At the r²SCAN+rVV10 level, strontium carbonate (#160) shows a total spin moment of 0.00 μB per formula unit.
According to rVV10+U, Mn2OSe (P-4m2) has a total spin moment of 0.00 μB/formula unit.
At the DFT-r2SCAN level, CsClO₂ (#63) shows a magnetic moment per formula unit of 0.00 μB.
According to r²SCAN+rVV10, ReVCl₆ (#146) has a magnetic moment of 0.00 μB per formula unit.
According to rVV10+SOC, RuF₂I₂ (#65) (remark: not the ground state) has a total magnetic moment of 0.97 μB/formula unit.
According to DFT-r2SCAN, GaIn₂Ni₃ (#191) has a net magnetic moment of 0.00 μB/formula unit.
According to DFT-r2SCAN, Li2V3GaO8 (P2/c) (remark: another spin order may be lower) has a total magnetic moment per formula unit of 4.00 μB.
At the BEEF-vdW level, NaRbH₃ (#221) shows a net magnetic moment of 1.0 μB/formula unit.
At the DFT-r2SCAN level, K6PbSe4 (P63mc) shows a total magnetic moment of 0.00 μB/formula unit.
According to r²SCAN+U, Cu₆Rb₄O₅ (#157) has a net magnetic moment of 0.00 μB per formula unit.
According to DFT-PBEsol, PdRuCr₂Nb₄ (#6) (remark: another spin order may be lower) has a net moment of 2.11 μB/formula unit.
At the DFT-r2SCAN level, Pt4NiAg (P4/mmm) shows a net magnetic moment of 1.85 μB/formula unit.
According to HSE12s, Co₂Sr₃O₄Cl₂ (#139) (remark: other calculations of this phase find no net moment) has a total magnetic moment per formula unit of 6.00 μB.
According to DFT-r2SCAN, VSrSbO₆ (#149) has a total spin moment of 0.00 μB per formula unit.
According to DFT-r2SCAN, silicon mononitride (#61) has a magnetic moment of 0.00 μB per formula unit.
According to DFT-PBEsol, NiPt₂Co (#123) has a magnetic moment of 3.18 μB per formula unit.